Formula, Symmetry, Method, Remark, Result
ZrPaLi2S4, "P2/m, #10", r2SCAN, -, magnetic moment per formula unit 0.00 μB
CaNa6Se4, "P6_3mc, #186", r2SCAN+rVV10, -, magnetic moment 0.00 μB per formula unit
NiP, "Pbca, #61", r2SCAN, -, total spin moment 0.00 μB per formula unit
ZnBe2N2, R-3m, HSE06, -, magnetic moment per formula unit 0.00 μB
Co2KN2, "I4/mcm, #140", PBEsol, -, magnetic moment per formula unit 0.00 μB
Pt4Co3Nb2, "C2/m, #12", r2SCAN, -, magnetic moment 5.45 μB/formula unit
B2 TiCo, Pm-3m, r2SCAN, -, net magnetic moment 0.89 μB/formula unit
2H-GaAgO2, -, r2SCAN+U+rVV10, -, net magnetic moment 0.00 μB/formula unit
Rb2KSiHS3, Cm, LDA, -, total magnetic moment 0.00 μB per formula unit
Hf2Sc4C5, "P2/m, #10", r2SCAN, the magnetic order is undecided, magnetic moment per formula unit 0.86 μB
Ti2RbHTe2, "P4/mmm, #123", r2SCAN+rVV10, -, total spin moment 0.29 μB per formula unit
HgPd6Fe, "P4/mmm, #123", r2SCAN, another spin order may be lower, total magnetic moment per formula unit 4.88 μB
Si3O4F4, "P2_12_12_1, #19", r2SCAN, -, magnetic moment per formula unit 0.00 μB
In2BaTe4, "Cccm, #66", r2SCAN+rVV10, -, net moment 0.00 μB/formula unit
PdAu2Cl4, C2/m, r2SCAN+rVV10, -, magnetic moment 0.00 μB/formula unit
Ir3Co3Al2, P-6m2, r2SCAN, another spin order may be lower, magnetic moment 6.90 μB per formula unit
AmO2, I41/amd, WC, another spin order may be lower, net magnetic moment per formula unit 5.00 μB
V4RbO8, "C2/m, #12", r2SCAN+U, -, net moment 5.00 μB per formula unit
Ta6Co16Ge7, Fm-3m, r2SCAN, -, total magnetic moment 0.00 μB/formula unit
BiMnNa, "P4/nmm, #129", PBE, -, magnetic moment 0.00 μB per formula unit
Ni8MnFe3, "C2/m, #12", PBEsol, another spin order may be lower, net moment per formula unit 16.03 μB
PdCuO2, "Pmmm, #47", r2SCAN+U, -, net magnetic moment per formula unit 0.00 μB
Co2Pt3Cu, P4/mmm, HSE06, -, total magnetic moment 5.33 μB per formula unit
CuC2O2N2H10Cl2, "P-1, #2", r2SCAN+rVV10, -, total spin moment 0.00 μB per formula unit
Re2ThSi2, "I4/mmm, #139", r2SCAN, -, magnetic moment per formula unit 0.00 μB
Co4N, "P-43m, #215", PBEsol, another spin order may be lower, total spin moment 3.52 μB/formula unit
InSnF3, P4/nmm, r2SCAN, -, net magnetic moment per formula unit 0.00 μB
Sn7GaLi, "P-43m, #215", r2SCAN+rVV10, -, magnetic moment per formula unit 0.00 μB
BeBaO2, "Cmce, #64", r2SCAN, -, total spin moment 0.00 μB/formula unit
CoSr2O2I2, "I4/mmm, #139", r2SCAN+U+rVV10, -, magnetic moment 0.00 μB per formula unit
AlInMgTe4, "I-4, #82", r2SCAN+rVV10, -, magnetic moment 0.00 μB/formula unit
Cs3TaO4, Pnma, HSE06, -, magnetic moment 0.00 μB/formula unit